{"formula": "tetragonal Ba2SrZn", "sg": "P4/mmm", "xc": "WC", "unit cell volume [Å³]": 173.7, "number of atoms in the cell": 4, "volume per atom [Å³]": 43.44}
{"formula": "monoclinic Sc2Pt2GeSi3", "sg": "Cm", "xc": "r2SCAN meta-GGA", "cell volume V [Å³]": 261.3, "number of atoms in the cell": 16}
{"formula": "cubic Ag3BiO4", "sg": "P-43n", "xc": "r2SCAN meta-GGA", "volume of the unit cell [Å³]": 230.7, "number of atoms in the cell": 16, "volume per atom [Å³]": 14.42}
{"formula": "hexagonal Pd2Ni2GeSi", "sg": "P-6m2", "xc": "PET-OMat-S (machine-learned potential)", "conventional cell volume [Å³]": 79.99, "number of atoms in the cell": 6, "volume per atom [Å³]": 13.33}
{"formula": "PtHg", "sg": "P4/mmm", "xc": "MACE-MPA-0 (machine-learned potential)", "cell volume [Å³]": 36.19, "number of formula units Z": 1, "volume per atom [Å³]": 18.09}
{"formula": "orthorhombic Y3SbO6", "sg": "Ibca", "xc": "HSE06 hybrid DFT", "unit cell volume (Z = 8) [Å³]": 1204}
{"formula": "trigonal Cu2AlGaO4", "sg": "P-3m1", "xc": "DFT-LDA", "volume of the unit cell (8 atoms) [Å³]": 81.40, "volume per atom [Å³]": 10.18}
{"formula": "hexagonal Zr5CuPb3", "sg": "P63/mcm", "xc": "PET-MAD-S 1.6 (machine-learned potential)", "volume of the conventional unit cell (18 atoms) [Å³]": 394.8, "volume per atom [Å³]": 21.93}
{"formula": "Sc4AlN5", "sg": "C2/m", "xc": "PET-OMAD-S (machine-learned potential)", "unit-cell volume [Å³]": 212.1, "number of formula units Z": 2}
{"formula": "monoclinic Zn4Hg4SeSTe6", "sg": "Cm", "xc": "r2SCAN meta-GGA", "volume of the conventional unit cell [Å³]": 963.1, "number of atoms in the cell": 32, "volume per atom [Å³]": 30.10}
{"formula": "monoclinic Sc4YInN6", "sg": "C2/m", "xc": "GGA-PBEsol", "cell volume V (Z = 2) [Å³]": 287.1}
{"formula": "hexagonal LaH2Cl", "sg": "P6/mmm", "xc": "PET-OMAD-S (machine-learned potential)", "unit cell volume (4 atoms) [Å³]": 80.21}
{"formula": "rhombohedral Sn2SSe", "sg": "R-3m", "xc": "GGA-PBE", "cell volume V (hexagonal axes) [Å³]": 315.2, "number of atoms in the cell": 12}
{"formula": "orthorhombic KSn", "sg": "Cmcm", "xc": "GGA-PBEsol", "unit cell volume (8 atoms) [Å³]": 318.1}
{"formula": "orthorhombic MnRh2H3", "sg": "Cmmm", "xc": "r2SCAN meta-GGA", "unit cell volume [Å³]": 195.4, "number of atoms in the cell": 24}
{"formula": "SrCaPI", "sg": "Pmm2", "xc": "DFT-LDA", "unit cell volume (4 atoms) [Å³]": 157.6}